First-principles data

AlGa₃N₂P₂ (space group P3m1) / PET-OMat-S (machine-learned potential) / unit cell volume: 128.2 Å³ / number of formula units Z: 1
YZr₂Te₃ (yttrium zirconium telluride) (space group P6̄m2) / r2SCAN+rVV10 / volume of the conventional unit cell (Z = 1): 153.7 Å³ / volume per atom: 25.62 Å³
V₂GaGe (vanadium gallium germanide) (space group P6₃/mmc) / PET-OMAD-S (machine-learned potential) / cell volume (Z = 2): 122.3 Å³ / volume per atom: 15.29 Å³
Mg(BrO3)2 (space group P-3) / r2SCAN / unit cell volume (9 atoms): 127.8 Å³
Hf3ZrSb2As2 (space group P-6m2) / r2SCAN / unit cell volume: 348.7 Å³ / number of formula units Z: 2
WTi3N4 (space group Pmm2) / PBEsol / cell volume: 76.78 Å³ / number of formula units Z: 1
CrCoB₈ (chromium cobalt boride) (space group P2/m) / r2SCAN / volume of the unit cell (10 atoms): 72.70 Å³
HfTiZr2O8 (space group P-1) / PBE / unit cell volume (12 atoms): 148.0 Å³
BaCuVO₄ (barium copper vanadium oxide) (space group P2₁) / r2SCAN+U / unit-cell volume: 443.2 Å³ / number of formula units Z: 4
Hf₄W intermetallic (space group I4/m) / r2SCAN+SOC / volume of the unit cell: 209.0 Å³ / number of atoms in the cell: 10 / volume per atom: 20.90 Å³
MnFe₃B₄ (manganese iron boride) (space group Pm) / PBEsol / unit cell volume: 63.21 Å³ / number of atoms in the cell: 8
RbAg(SeO₄)₂ (space group C2/m) / r2SCAN / conventional cell volume (Z = 2): 377.3 Å³
rhombohedral CrCl₃ (space group R3̄) / rVV10 / conventional cell volume (hexagonal axes): 535.4 Å³ / number of atoms in the cell: 24 / volume per atom: 22.31 Å³
Ga₃In₂As₄Sb (space group Cm) / PBEsol / unit-cell volume: 517.8 Å³ / number of formula units Z: 2
CoNi₂ intermetallic (space group C2/m) / EAM (force field) / conventional cell volume: 131.8 Å³ / number of atoms in the cell: 12 / volume per atom: 10.98 Å³
MoO₃ (molybdenum oxide) (space group Pm3̄m) / r2SCAN / unit cell volume (4 atoms): 54.43 Å³ / volume per atom: 13.61 Å³
ordered Sn₀.₅Si₀.₅O₂ (space group Cmmm) / rigid-ion Morse (force field) / unit cell volume: 121.0 Å³ / number of atoms in the cell: 12
Ba₃W₂N₆ (barium tungsten nitride) (space group I4/mmm) / r2SCAN / conventional cell volume: 366.4 Å³ / number of formula units Z: 2
Rb₂Ac₂SeS₃ (space group Pm) / r2SCAN+rVV10 / volume of the unit cell: 266.6 Å³ / number of formula units Z: 1
HfZrO4 (space group R-3m) / vdW-DF-cx / cell volume V (hexagonal axes): 391.3 Å³ / number of atoms in the cell: 36
Nb₅Bi intermetallic (space group Cmmm) / mBEEF / volume of the unit cell: 222.5 Å³ / number of formula units Z: 2
rock-salt LaP (space group Fm-3m) / r2SCAN / volume of the conventional unit cell (8 atoms): 223.8 Å³
Hg₃SeTe₂ (space group P3m1) / LDA (remark: doubtful) / unit cell volume: 188.8 Å³ / number of atoms in the cell: 6
HfBr3 (space group P63/mcm) / r2SCAN+rVV10 / volume of the unit cell (Z = 2): 238.6 Å³
Sc₄ZnC₂Bi (space group P6̄m2) / MACE-MPA-0 (machine-learned potential) / unit cell volume: 145.9 Å³ / number of formula units Z: 1 / volume per atom: 18.24 Å³
YZnInTe₃ (yttrium zinc indium telluride) (space group Cmcm) / r2SCAN+rVV10 / cell volume V (Z = 4): 739.9 Å³ / volume per atom: 30.83 Å³
AgCr₃O₈ (silver chromium oxide) (space group C2/m) / r2SCAN+U / volume of the unit cell: 319.7 Å³ / number of atoms in the cell: 24 / volume per atom: 13.32 Å³
ordered Mg₃In₀.₂₅Ga₀.₇₅ (space group P4/mmm) / r2SCAN / unit cell volume (16 atoms): 329.8 Å³
TiNb6Mo3 (space group P21/m) / r2SCAN / unit cell volume (Z = 2): 342.0 Å³
AuCuSb (gold copper antimonide) (space group P4/nmm) / PET-OMat-S (machine-learned potential) / unit cell volume (Z = 2): 114.7 Å³
Na2Re2BAs2 (space group I4/mmm) / r2SCAN / unit cell volume: 252.1 Å³ / number of formula units Z: 2
Sr6SSe3Te2 (space group C2/m) / r2SCAN / cell volume: 781.9 Å³ / number of formula units Z: 2